monoclinic SrGa2As2 (P2/m, #10) | HSE06 with spin-orbit coupling | computed electronic band gap: 0.86 eV
rhombohedral InGa3AsBi3 (R3m, #160), in the unit cell of InGa3AsSb3 | HSE06 hybrid DFT | N(E) within ~0.2 eV of E_F: 0.068 states/eV per atom
rhombohedral AlNb3(PO4)6 (R3, #146) | r2SCAN meta-GGA | mean Bader basin volume V_Bader of Al: 3.2 Å^3 | mean Bader basin volume V_Bader of Nb: 8.8 Å^3 | mean Bader basin volume V_Bader of P: 2.8 Å^3 | mean Bader basin volume V_Bader of O: 16.3 Å^3
monoclinic C14H16MnN2O6 (P21/c, #14) | HSE06 hybrid DFT | computed monolayer band gap: 3.28 eV
orthorhombic Ni7OsO8 (Fmm2, #42) | r2SCAN+U | volume: 9.4 Å^3/atom
rhombohedral NiPt2Ag (R3m, #160) | r2SCAN meta-GGA | net spin moment: 0.35 Bohr magnetons per atom
cubic LuV2Al20 (Fd-3m, #227) | r2SCAN meta-GGA | L* value: 85 | CIELAB a*: 0.00 | colour coordinate b*: 2 | CIELAB chroma: 2
orthorhombic V2Rh3 (Immm, #71) | r2SCAN meta-GGA | shear modulus: 95.8 GPa | E: 255 GPa | Poisson's ratio ν: 0.33 | crystal density: 10.1 g/cc | bulk modulus B: 251 GPa | universal anisotropic index: 0.96
monoclinic Rb2Cu2GeCl6 (C2/m, #12) | r2SCAN+rVV10 | modulus of the copper nuclear quadrupole coupling e²Qq/h: 59.8 MHz | highest zero-field quadrupole resonance frequency of the Cu nuclei: 29.9 MHz | electric field gradient (EFG) V_zz at germanium nuclei: -1.12 ×10²¹ V/m² | asymmetry parameter of the electric field gradient at Ge: 0.85 | modulus of the germanium nuclear quadrupole coupling e²Qq/h: 5.32 MHz | highest zero-field quadrupole resonance frequency of the Ge nuclei: 0.833 MHz
Rb2HgO2 (I4/mmm), electrons | HSE06 + spin-orbit coupling | Seebeck coefficient α for a doping density of 1e+18/cm³ at 900 K: -752 uV/K | Seebeck coefficient α for a doping density of 1e+19/cm³ at 900 K: -553 uV/K | Seebeck coefficient α for a doping density of 1e+20/cm³ at 900 K: -355 uV/K | Seebeck coefficient α for a doping density of 1e+21/cm³ at 900 K: -165 uV/K
tetragonal FeZn8 (I4/mmm, #139) | r2SCAN meta-GGA | B_0: 103 GPa
Fe2Ni9Sn (P4/mmm) | r2SCAN meta-GGA | mean Bader basin volume V_Bader of Fe: 10.2 Å^3 | mean Bader basin volume V_Bader of Ni: 11.4 Å^3 | mean Bader basin volume V_Bader of Sn: 14.7 Å^3
rutile ZnF2 (P42/mnm) | revTPSS | formation energy per atom: -2.21 eV per atom; vs experimental value: formation enthalpy -764.4 kJ/mol (298 K, fluorine bomb calorimetry)
triclinic CsMgBeBr5 (P1, #1), in the unit cell of CsMgBeCl5 | PET-MAD-S 1.6 (machine-learned potential) | lowest q = 0 optical phonon frequency ν_opt (minus sign if imaginary): 46.97 cm-1
A15 Ta3Sb(100) slab | r2SCAN meta-GGA | surface energy γ: 2.36 J/m^2
monoclinic ordered Al0.75In0.25P (Cm, #8) | PET-OMAD-S (machine-learned potential) | polycrystalline longitudinal sound velocity: 6.437 km/s | transverse sound velocity v_t of the polycrystalline aggregate: 3.478 km/s | Θ_D (elastic): 414.9 K
TiSi2(001) [Cmcm] deposited on orthorhombic MgB4(001) | r2SCAN+rVV10 (remark: this method failed a lab check: work of separation) | W_sep: 2.98 J/m^2
non-crystalline Te55Sb34In11 | r2SCAN+rVV10 (remark: a learned potential made the glass) | harmonic lattice specific heat C_V at 500 K: 0.199 kJ/(kg K) | harmonic lattice specific heat C_V at 600 K: 0.200 kJ/(kg K)
cubic K2Pt(110)/cubic InAs(110) interface | r2SCAN+rVV10 with HSE06 band edges | VBM of K2Pt relative to InAs: -0.69 eV | CBM of K2Pt relative to InAs: 0.84 eV
rhombohedral barium hexafluoroiridate(IV) (BaIrF6) (R-3, #148) | GW (G0W0 from r2SCAN) | VBM splitting between the two spin channels: 0.27 eV | absolute energy difference between the majority- and minority-spin CBMs: 2.88 eV | renormalisation factor Z at the valence-band maximum: 0.77 | Z factor at the conduction band edge: 0.76
amorphous SiO2/largely crystalline HfO2 with a layer of Ta-Pm oxide containing 75% Ta and 25% Pm | r2SCAN meta-GGA (remark: a learned potential made the glass) | ΔV_th: -0.230 V | added thickness: 3.132 angstrom | energy per cation with respect to the bulk crystalline oxide: -0.043 eV
orthorhombic Ca2CdSe3 (Immm, #71) | vdW-DF3-opt2 | lowest q = 0 optical phonon frequency ν_opt (minus sign if imaginary): -62.24 cm-1
tetragonal Ca2CrO3Cl (P4/nmm, #129) | HSE12 | net spin moment: 0.43 Bohr magnetons per atom
trigonal barium disilicide (P-3m1, #164), -2% uniaxial strain parallel to [1-100] | LAK | N(E) within ~0.2 eV of E_F: 0.245 states/eV per atom | average v_F: 5.746 10⁵ m/s
tetragonal CoBe12 (I4/mmm, #139) | r2SCAN meta-GGA | D(E_F): 0.15 per eV per atom
monoclinic C12H15NO2 (P21, #4) | r2SCAN+rVV10 | energy spacing of the two uppermost valence bands: 0.00 eV
cubic Fe4RhAu (F-43m, #216) | r2SCAN meta-GGA | B_0: 181 GPa
trigonal SrTiV2O8 (P-3m1, #164) | r2SCAN shifted to the HSE06 gap | refractive index in the long-wavelength limit: 2.06 | high-frequency dielectric constant: 4.26 | optical constant n at 589 nm: 2.14 | optical birefringence (λ → ∞): 0.053 | birefringence (λ = 589 nm): 0.046 | Abbe coefficient: 18
orthorhombic cobalt arsenate (Co3(AsO4)2) (Cmce, #64) | r2SCAN+U | shear modulus: 61 GPa | E: 159 GPa
CaBiVO5 (Pbca) | r2SCAN meta-GGA | electron effective mass m_e* along the c direction: 4.7 m_0 | m_e*[100]: 5.6 m_0
tetragonal NiAuZn (I4mm, #107) | r2SCAN meta-GGA | free-carrier plasma energy without interband screening: 6.40 eV | minimum unscreened ħω_p over polarizations: 6.08 eV | −Re(ε)/Im(ε) at a wavelength of 633 nm: 0.53 | absorptance averaged over the solar spectrum in the opaque limit: 33 % | luminous transmittance T_lum for a 10 nm thin film: 33 % | hyperbolic window width: 0.00 eV
tetragonal Mn4IrCu3 (P4mm, #99) | r2SCAN meta-GGA | maximum magnetic moment on an individual atom: 3.90 μ_B | saturation magnetisation μ_0M_s: 0.00 T | abs((N_↑ − N_↓)/(N_↑ + N_↓)) at E_F: 0.00 % | lowest energy among non-FM spin configurations, referenced to FM: -176 meV per magnetic atom